| formula | space group | theory | birefringence Δn | index of refraction (n) | observed |
|---|---|---|---|---|---|
| TlAlTe2 | I-42d | HSE06+D3, of the electrons alone, at long wavelengths | 0.359 | 2.904 | - |
| CaVO3 | P-1 | HSE06, on the structure from r2SCAN+U, of the electrons alone, at long wavelengths | 0.280 | 2.075 | - |
| Mg4Mo2O9 | C2/c | HSE06, on the structure from r2SCAN, of the electrons alone, at long wavelengths | 0.095 | 2.029 | - |
| ZrSnO4 | Cmmm | PBE0, of the electrons alone, at long wavelengths | 0.134 | 2.013 | - |
| Zr3SiO8 | I-42m | r2SCANh, of the electrons alone, at long wavelengths | 0.063 | 2.099 | - |
| ordered CuBSe1.5S0.5 | C2 | r2SCAN, of the electrons alone, at long wavelengths | 0.079 | 2.935 | - |
| Ag2S | Cmcm | HSEsol, of the electrons alone, at long wavelengths | 0.255 | 2.698 | Ag2S (P21/c): refractive index = 3.55 (at 589 nm) |
| LaAlN2 | P3121 | r2SCAN, of the electrons alone, at long wavelengths | 0.071 | 2.493 | - |
| AgSi2P3 | Cmc21 | HSEsol, of the electrons alone, at long wavelengths | 0.134 | 3.325 | - |
| KTbO2 | R-3m | HSE06, of the electrons alone, at long wavelengths | 0.134 | 1.800 | - |
| CuZn3InS5 | P1 | r2SCANh, of the electrons alone, at long wavelengths | 0.037 | 2.398 | - |
| Zr(TeO3)2 | P21/c | r2SCAN, of the electrons alone, at long wavelengths | 0.239 | 2.093 | - |
| ordered BaZr0.125Ti0.875O3 | I4mm | r2SCANh, of the electrons alone, at long wavelengths | 0.096 | 2.240 | - |